r2SCAN+rVV10 run on BaSrC3 (P-1) finished: total spin moment per formula unit = 0.00 μB
DFT (r2SCAN) run on Mg2BiO4 (Fd-3m, cubic) finished: magnetic moment = 0.00 μB per formula unit